Calculations on the Rh-Ni compound Rh2Ni3 in R-3m with PBEsol+DMFT yield an electronic heat capacity coefficient γ of 35.740 mJ/(mol K²). Calculations on the magnesium copper tungsten nitride MgCu2WN4 in I-42m (+3% uniaxial strain along [100]) with PBEsol+DMFT yield an electronic heat capacity coefficient γ of 11.200 mJ/(mol K²).